Simulation summary

Ti3MoW2Ge2Si (Amm2) / DFT-PBEsol / unit cell volume 272.5 Å³ / number of formula units Z 2 / volume per atom 15.14 Å³
YGaSi (I-4m2) / DFT-r2SCAN / unit cell volume (12 atoms) 235.9 Å³ / volume per atom 19.66 Å³
NbRh2Al3 (P4/mmm) / r²SCAN+rVV10 / cell volume 85.60 Å³ / number of atoms in the cell 6
CsMn2P2 (I4/mmm) / PET-OMat-S (machine-learned potential) / unit cell volume (10 atoms) 216.8 Å³ / volume per atom 21.68 Å³
AuIn2 (C2/c) / DFT-HSE06 / unit cell volume (Z = 4) 267.1 Å³
rhenium monosilicide (Pm-3m) / DFT-r2SCAN / unit-cell volume (Z = 1) 26.08 Å³
Na2Ag3Cd (R-3m) / DFT-r2SCAN / unit cell volume (hexagonal axes) 386.5 Å³ / number of formula units Z 3
As3Al2B3N8 (Pmm2) / PBE+D3(BJ) / unit cell volume (Z = 1) 183.9 Å³ / volume per atom 11.50 Å³
K2V3O8 (P4bm) / PBE+U / cell volume V (26 atoms) 448.0 Å³ / volume per atom 17.23 Å³
RaPdBr6 (R-3m) / optB86b-vdW / unit cell volume (hexagonal axes, Z = 3) 725.2 Å³
GeGaSbSe (P3m1) / HSE06+D3(BJ) / volume of the conventional unit cell (Z = 1) 103.3 Å³ / volume per atom 25.82 Å³
YLuTa2N4O2 (Fmm2) / DFT-PBEsol / volume of the conventional unit cell 480.1 Å³ / number of atoms in the cell 40
Cs2AgSbBr6 double perovskite (Fm-3m) / DFT-PBEsol / volume of the unit cell 1360 Å³ / number of atoms in the cell 40
dirhodium trisulfide (R-3c) / DFT-r2SCAN / volume of the conventional unit cell (hexagonal axes) 489.9 Å³ / number of atoms in the cell 30
MgZnSi2N4 (P21) / MACE-MPA-0 (machine-learned potential) / conventional cell volume 172.0 Å³ / number of formula units Z 2
Pt (P63/mmc) / DFT-r2SCAN / cell volume V 61.36 Å³ / number of atoms in the cell 4
LiLaScCd (F-43m) / DFT-r2SCAN / unit cell volume 416.4 Å³ / number of atoms in the cell 16
copper (Fm-3m) / DFT-PBE / cell volume (4 atoms) 48.00 Å³
Rb2MgI2Cl2 (I4/mmm) / DFT (LDA) / cell volume 519.8 Å³ / number of formula units Z 2
HfPtVS6 (P312) / rev-vdW-DF2 / unit cell volume (9 atoms) 176.7 Å³
KAg3ZrSe4 (P-43m) / LAK / cell volume V 288.2 Å³ / number of formula units Z 1
Sc3FeIn3Ge2 (P-62m) / DFT-PBEsol / cell volume 170.0 Å³ / number of formula units Z 1
RbTaO3 (Pm-3m) / DFT-r2SCAN / volume of the unit cell (Z = 1) 65.60 Å³
wurtzite indium mononitride (P63mc) / rSCAN / unit cell volume (Z = 2) 62.31 Å³